DFT results

r2SCAN+U+rVV10 gives monoclinic Cl6 Co1 Cs1 La1 (C2) a mean Bader charge (Cs) of 0.90 e, a mean Bader charge (La) of 2.13 e, a mean Bader charge (Co) of 1.29 e and a mean Bader charge (Cl) of -0.72 e. r2SCANh predicts that tetragonal Be4 C5 N10 Zn1 (I-4) has a density of 2.51 g/cm³ and an energy above competing phases of 48 meV/atom. HSE06 hybrid DFT predicts that trigonal Hf1 N2 Zn1 (P3m1) has a magnetic moment of 0.00 μB per atom. r2SCAN+rVV10 predicts that orthorhombic Ge1 Se1 Te1 (Immm) has a reflectance (450 nm) of 32 %, a reflectance (550 nm) of 33 %, a reflectance (633 nm) of 30 % and a reflectance (650 nm) of 29 %. r2SCAN meta-GGA predicts that yttrium scandium gallium garnet (Y$_3$Sc$_2$Ga$_3$O$_{12}$) has a volume of 12.2 Å³ per atom. r2SCAN meta-GGA predicts that tetragonal Cr1 Ge1 N1 O1 (P4/mmm) has a plasma frequency of 5.87 eV, a rms Fermi velocity of 6.72 ×10⁵ m/s, a resistivity times mean free path of 10.1 ×10⁻¹⁶ Ω m², a lowest plasma frequency of 2.50 eV, a highest plasma frequency of 6.97 eV and a resistivity times mean free path along best axis of 7.33 ×10⁻¹⁶ Ω m². r2SCAN+rVV10 shifted to the HSE06 gap gives C13H14O3 (P-1) a refractive index at 589 nm (at 41° from a) of 1.62, a refractive index at 589 nm (nearly perpendicular to the ac plane) of 1.80 and a refractive index at 589 nm (at 44° from c) of 1.89. r2SCAN+rVV10 gives tetragonal Ag1 Ba1 Mg1 (P4/nmm) (remark: doubtful: the average over energy may be far from the value at the Fermi level itself, and can even change the other way) a density of states within about 0.2 eV of the Fermi level of 0.790 states/eV per atom.